1. glassy O0.75W0.25, Li interstitial defect, mean value for the sites sampled: r²SCAN (remark: the same calculation in HSE06 failed its lab check; a learned potential made the glass) ε(1+/0) − Ev 2.55 eV
2. YZr4N6 in C2/m, #12: r²SCAN cell volume per atom 13 Å3/atom
3. Ca2FeVO6 in P21/c, #14: r2SCAN+U energy separation to the next valence band of the same spin 0.00 eV
4. BaSnP2Se8 in P-3, #147: r2SCAN+rVV10 Bader volume averaged over Ba sites 28.4 Å3, Bader volume averaged over Sn sites 18.0 Å3, Bader volume averaged over P sites 15.3 Å3, Bader volume averaged over Se sites 29.9 Å3
5. Pt2SbSe3 in P-3m1, #164: r²SCAN computed electronic band gap Eg with SOC included 0.00 eV
6. LiBiNpS4 in Imma, #74: r2SCAN+rVV10 avg. Bader charge (Li) 0.90 e, avg. Bader charge (Bi) 1.38 e, avg. Bader charge (Np) 2.05 e, avg. Bader charge (S) -1.08 e
7. Fe7Co in I4/mmm: HSE06 density of electronic states g(E) within roughly 0.2 eV on either side of the Fermi level 0.418 states/eV per atom, spin polarisation of the electronic states near the Fermi level -53.24 %, maximum atom-resolved spin moment 3.017 Bohr magnetons
8. LiPd2S3 in R-3m: r2SCAN+rVV10 shifted to the HSE06 gap refractive index perpendicular to the c axis at 589 nm 4.86, refractive index for 589 nm light polarised parallel to the c-axis 3.36